Computed values

HSE06 predicts that Ti3Fe2Zn (space group P4/mmm) (at 7.5 GPa) has a lowest zone-center optical phonon frequency (negative if imaginary) of 125.4 1/cm.

MACE-MPA-0 (machine-learned potential) predicts that Ba₄ZnO₅ (space group I4, no. 79) has a lowest zone-center optical phonon frequency (negative if imaginary) of -144.5 1/cm.

SevenNet-l3i5 (machine-learned potential) gives A15 Ta₃Au a lowest zone-center optical phonon frequency (negative if imaginary) of 44.74 1/cm.

LDA+SOC predicts that MgSc₂GeO₆ (space group P3̄m1, no. 164) ((0001) plane strained biaxially by +1.6%, remaining dimensions unchanged) has a lowest zone-center optical phonon frequency (negative if imaginary) of 70.22 1/cm.

PET-OMAD-S (machine-learned potential) gives ZnGaAlSe₃Te (space group P1, no. 1) a lowest zone-center optical phonon frequency (negative if imaginary) of 68.64 1/cm.

PET-OMAD-S (machine-learned potential) gives BaTiNb₂O₈ (space group P3̄m1, no. 164) a lowest zone-center optical phonon frequency (negative if imaginary) of -42.11 1/cm.

PBEsol predicts that double perovskite Ba₂ScNbO₆ (space group Fm3̄m, no. 225) has a lowest zone-center optical phonon frequency (negative if imaginary) of 81.67 1/cm, a relative permittivity ε_r (electronic contribution, averaged over directions) of 5.245, a long-wavelength index of refraction (isotropic average) of 2.290 and a birefringence Δn (n_e − n_o) of 0.000.

PET-MAD-S 1.6 (machine-learned potential) gives Ag₃SO₄F (space group P4̄3m, no. 215) (at 8 GPa) a lowest zone-center optical phonon frequency (negative if imaginary) of -43.21 1/cm.

PBEsol gives Mg3Cd (space group Fm-3m) a lowest zone-center optical phonon frequency (negative if imaginary) of 111.8 1/cm.

PET-OMat-S (machine-learned potential) predicts that Nb₇Ir (space group I4/mmm, no. 139) (keeping the V₇Ir lattice) has a lowest zone-center optical phonon frequency (negative if imaginary) of 180.2 1/cm.

r2SCAN gives UWN4 (space group P4/mmm) a lowest zone-center optical phonon frequency (negative if imaginary) of -449.8 1/cm.

rVV10 predicts that orthorhombic silicon(IV) sulfide (uniaxial strain ∥ [100]: +3%, transverse dimensions constant) has a lowest zone-center optical phonon frequency (negative if imaginary) of 70.63 1/cm.

r2SCAN gives dialuminum trisulfide (space group Imm2, no. 44) a lowest zone-center optical phonon frequency (negative if imaginary) of 99.12 1/cm, a directionally averaged lattice thermal conductivity κ_L at 300 K of 19.28 W/(m K) and an isotropic average of the lattice thermal conductivity tensor at 300 K in the absence of isotopic disorder of 19.57 W/(m K).

PBEsol predicts that Ti2Ge5C7 (space group R3m) (on the lattice of Ti2Si5C7) has a lowest zone-center optical phonon frequency (negative if imaginary) of 35.34 1/cm.

SevenNet-l3i5 (machine-learned potential) predicts that Ca₂NiAuN (space group P4/mmm, no. 123) has a lowest zone-center optical phonon frequency (negative if imaginary) of 44.57 1/cm.

PBEsol predicts that lutetium dititanate (space group C2/m, no. 12) (+3% uniaxial deformation along [001]) has a lowest zone-center optical phonon frequency (negative if imaginary) of 97.54 1/cm.

r2SCAN predicts that AZTS (space group I4̄2m, no. 121) (+0.5% (110) biaxial strain) has a lowest zone-center optical phonon frequency (negative if imaginary) of 44.43 1/cm.

BEEF-vdW predicts that In₂AlGaSe₄ (space group I4̄2m, no. 121) has a lowest zone-center optical phonon frequency (negative if imaginary) of -26.93 1/cm.

PBEsol predicts that Li₂AgF₃ (space group Immm, no. 71) has a lowest zone-center optical phonon frequency (negative if imaginary) of -189.2 1/cm, a relative permittivity ε_r (electronic contribution, averaged over directions) of 2.926 and a long-wavelength index of refraction (isotropic average) of 1.710.

HSE06 predicts that LaNiAs (space group P6₃/mmc, no. 194) has a lowest zone-center optical phonon frequency (negative if imaginary) of 89.01 1/cm.

r2SCAN predicts that AgMn₂InTe₄ (space group I4̄2m, no. 121) has a lowest zone-center optical phonon frequency (negative if imaginary) of 37.92 1/cm.

PET-OMAD-S (machine-learned potential) predicts that trisilver arsenate (space group P4̄3n, no. 218) (+3% (001) biaxial strain) has a lowest zone-center optical phonon frequency (negative if imaginary) of -27.06 1/cm.

r2SCAN+D3(BJ) predicts that BiAsSe (space group C2/m) has a lowest zone-center optical phonon frequency (negative if imaginary) of -25.13 1/cm.

r2SCAN predicts that Mg₇S₂Se₃Te₂ (space group R3m, no. 160) (+1% (0001) biaxial strain) has a lowest zone-center optical phonon frequency (negative if imaginary) of 25.84 1/cm.

Stillinger-Weber (force field) gives CdZn₄Se₄Te (space group R3m, no. 160) (-0.8% (112̄0) biaxial strain) a lowest zone-center optical phonon frequency (negative if imaginary) of 36.88 1/cm.

r2SCAN predicts that Ca₂Os₂Ge₂C (space group C2/m, no. 12) has a lowest zone-center optical phonon frequency (negative if imaginary) of 105.0 1/cm.

rVV10 gives La₄PdCuZn₂ (space group P6̄m2, no. 187) a lowest zone-center optical phonon frequency (negative if imaginary) of 30.00 1/cm.

PBEsol predicts that Ta₂NbW₃C₃ (space group P3m1, no. 156) has a lowest zone-center optical phonon frequency (negative if imaginary) of 61.11 1/cm, an ab-plane electron-phonon resistivity at 300 K of 12.12 μΩ cm, a phonon-limited electrical resistivity ρ_c at 300 K of 10.96 μΩ cm, an electron-phonon coupling constant λ of 0.329 and an electron mean free path at 300 K of 10.07 nm.

HSE06 predicts that BeSnGe₂P₄ (space group I4̄, no. 82) has a lowest zone-center optical phonon frequency (negative if imaginary) of 76.01 1/cm.

PET-OMat-S (machine-learned potential) predicts that TaSi₂C₃ (space group P3m1, no. 156) has a lowest zone-center optical phonon frequency (negative if imaginary) of 111.0 1/cm.

PET-OMat-S+D3(BJ) (machine-learned potential) predicts that W₄SnS₁₀ (space group Cm, no. 8) has a lowest zone-center optical phonon frequency (negative if imaginary) of 39.17 1/cm.

r2SCAN gives Al₄As₃Bi (space group Amm2, no. 38) (keeping the Ga₄As₃Bi lattice) a lowest zone-center optical phonon frequency (negative if imaginary) of 46.26 1/cm.